Calculations on Cl$_{7}$Na$_{3}$Th (space group P6$_{3}$mc) with r2SCAN+rVV10 yield a unit cell volume (22 atoms) of 550.7 Å³.
Calculations on In2PI (space group P3m1) with PBE+D3(BJ) yield a cell volume of 344.1 Å³ and a number of formula units Z of 3.
With r2SCAN meta-GGA, we obtain for Al$_{2}$GaN$_{3}$ (space group Immm) a cell volume of 103.6 Å³ and a number of formula units Z of 2.
With r2SCAN+rVV10, we obtain for BrHSeSr (space group P6$_{3}$mc) a unit-cell volume (8 atoms) of 234.6 Å³.
Calculations on omega-phase Zr with ADP (force field) yield a unit cell volume (3 atoms) of 68.20 Å³.
With r2SCAN meta-GGA, we obtain for Hf$_{7}$Zr$_{3}$ (space group Immm) a volume of the unit cell of 449.6 Å³ and a number of formula units Z of 2.
With r2SCAN meta-GGA, we obtain for CoGeZn (space group P4/nmm) a cell volume of 82.20 Å³, a number of atoms in the cell of 6 and a volume per atom of 13.70 Å³.
With DFT (PBEsol), we obtain for PbS$_{2}$Sn (space group R$\bar{3}$m) a unit cell volume (hexagonal axes) of 296.1 Å³ and a number of atoms in the cell of 12.
With GAM, we obtain for Al$_{3}$Bi$_{2}$InP$_{2}$ (space group Amm2) a unit cell volume (16 atoms) of 455.4 Å³.
With r2SCAN meta-GGA, we obtain for Al$_{5}$AsP$_{3}$Sb (space group R3m) a unit cell volume (hexagonal axes) of 679.0 Å³ and a number of formula units Z of 3.
Calculations on Ge$_{3}$Si$_{2}$Sn$_{3}$ (space group Cm) with DFT (PBEsol) yield a cell volume (16 atoms) of 417.1 Å³.
With SevenNet-l3i5 (machine-learned potential), we obtain for BaO$_{6}$PbSn$_{2}$ (space group P4/mmm) a unit cell volume of 143.9 Å³ and a number of formula units Z of 1.